Simulation summary

r²SCAN+U+rVV10 predicts that Fr2MoOCl5 (I4mm) has an energy above hull of 0.0 meV/atom, a density of 4.52 g/cm³ and a formation energy with spin-orbit coupling of -1.792 eV/atom.
r²SCAN+rVV10 gives C18H18N4O6 (P1, No. 1) an energy above hull of 301 meV/atom, a cohesive energy of 4.92 eV/atom and a density of 1.53 g/cm³.